When γ-Ni₂O₄Si (temperature: 300, mass of: Ni, mass: 24.3) is calculated with Boltzmann equation in r2SCAN+U, with Ni's mass set to 24.3 (remark: without scattering by spins), the average lattice thermal conductivity at room temperature (BTE, r2SCAN+U) with the atomic mass of one element changed is 38.99 W/m-K, the maximum directional κ_lat at room temperature from the phonon BTE with r²SCAN+U force constants and an artificial mass for one element is 38.99 W/m-K, the lowest directional κL at room temperature (r2SCAN+U, phonon BTE, one element's mass altered) is 38.99 W/m-K, the lattice thermal conductivity anisotropy ratio κ_max/κ_min at room temperature (BTE, r2SCAN+U, one element's mass changed) is 1.00, the average isotopically pure lattice thermal conductivity at room temperature (BTE, r2SCAN+U, atomic mass of one element modified) is 39.97 W/m-K and the lattice thermal conductivity along the a axis at room temperature from the Boltzmann transport equation using r²SCAN+U, with the mass of one element altered is 38.99 W/m-K.